Within r²SCAN, TaRuIrGa (I-4m2) is found to have a N(EF) including spin-orbit coupling of 0.26 per eV per atom.

Within r²SCAN, orthorhombic CaAg₂GaAl (No. 44) is found to have a DOS at the Fermi level of 0.51 per eV per atom.

Experimentally, GaTe (C2/m) has a formation enthalpy of -78 kJ/mol (298 K, calorimetry). Within r2SCAN+rVV10, GaTe (I4/mmm) is found to have an enthalpy of formation of -0.20 eV atom⁻¹.

an YSb contact on Si(001) was studied in r2SCAN with HSE06 band edges (remark: this method failed its lab check), where its electron injection barrier equals 0.66 eV and its hole injection barrier equals 0.46 eV.